DFT results

* RuCo2Ni (R3m): PBEsol longitudinal sound velocity vl (polycrystalline) 6.353 km s⁻¹, isotropic aggregate VS 3.418 km s⁻¹, Debye temperature from elastic wave velocities 506.3 K
* KCd4As3 (R-3m), electron transport: r2SCAN + SOC (remark: The undoped crystal's own electrons and holes change the coefficient by 10 μV/K or more up to 10¹⁹ per cm³ at 300 K, up to 10¹⁹ at 600 K and up to 10¹⁹ at 900 K, and the second set's often at heavier doping and lower temperature too. Those values hang on the gap, and on giving electrons and holes the same relaxation time. r2SCAN usually makes a gap too narrow) (PF/τ)_max (300 K) 4.1 ×10¹⁰ W/(m K² s), (PF/τ)_max (600 K) 14 ×10¹⁰ W/(m K² s), (PF/τ)_max (900 K) 36 ×10¹⁰ W/(m K² s)
* BeWN2 (R3m): AFQMC on the volume (against r2SCAN) auxiliary-field quantum Monte Carlo correction to the volume -0.5 %
* FrVOCl4 (C2): r2SCAN+U+rVV10 stiffness matrix element C46 -0.5 GPa
* Al3NPSb (P3m1): MS1 formation energy per atom -0.32 eV atom⁻¹
* ordered Hf0.5Ti0.5Se2 (P2/m), holes: r2SCAN + SOC (remark: The undoped crystal's own electrons and holes change the coefficient by 10 μV/K or more up to 10¹⁹ per cm³ at 300 K, up to 10²⁰ at 600 K and up to 10²⁰ at 900 K, and the second set's often at heavier doping and lower temperature too. Those values hang on the overlap, and on giving electrons and holes the same relaxation time. r2SCAN can close a real gap. HSE06 gives these bands a gap of 0.27 eV) Seebeck coefficient at 900 K and a carrier concentration of 1e+18 cm⁻³ 16 μV/K, Seebeck coefficient at 900 K and a carrier concentration of 1e+19 cm⁻³ 19 μV/K, Seebeck coefficient at 900 K and a carrier concentration of 1e+20 cm⁻³ 50 μV/K, Seebeck coefficient at 900 K and a carrier concentration of 1e+21 cm⁻³ 79 μV/K
* LuCuIn (P-62m): r2SCAN plasma frequency 4.08 eV, vF,rms 6.36 ×10⁵ m/s, λ × ρ0 19.6 ×10⁻¹⁶ Ω m², ωp,min 2.68 eV, largest principal value of ωp 5.96 eV, best-axis ρλ 9.50 ×10⁻¹⁶ Ω m²
* V13Mo2 (P-1): r2SCAN N(EF) 1.07 per eV per atom